[DFT (PBEsol)] Tl3Cd2I7 (#55): unit cell volume = 883.9 Å³, number of atoms in the cell = 24
[r2SCAN+D3(BJ)] InSe2 (#12): cell volume (Z = 4) = 313.8 Å³
[DFT-LDA] CdI2-type platinum diselenide: volume of the unit cell = 57.44 Å³, number of formula units Z = 1
[DFT (PBEsol)] ScGa2AlO6 (P-6m2): cell volume V = 105.7 Å³, number of formula units Z = 1, volume per atom = 10.57 Å³
[DFT (PBE)] HfCr2N3 (#139): cell volume (12 atoms) = 122.1 Å³
[r2SCAN+D3(BJ)-ATM+SOC] Pd5Hg (#12): cell volume (12 atoms) = 186.5 Å³, volume per atom = 15.54 Å³
[PET-OMAD-S (machine-learned potential)] B1 lanthanum monosulfide: unit cell volume (8 atoms) = 197.6 Å³
[r2SCAN meta-GGA] CeBC (#19): volume of the unit cell (60 atoms) = 859.8 Å³, volume per atom = 14.33 Å³
[CHGNet 0.3.0 (machine-learned potential)] MnAuF6 (R-3): unit-cell volume (hexagonal axes) = 341.2 Å³, number of atoms in the cell = 24
[DFT-LDA] Hg4Te3Se (#215): unit cell volume = 257.8 Å³, number of atoms in the cell = 8
[r2SCAN meta-GGA] Th2CoSi2 (#12): unit cell volume = 424.2 Å³, number of atoms in the cell = 20
[HSE06 hybrid DFT] Co2VO5 (#15): unit cell volume = 378.6 Å³, number of atoms in the cell = 32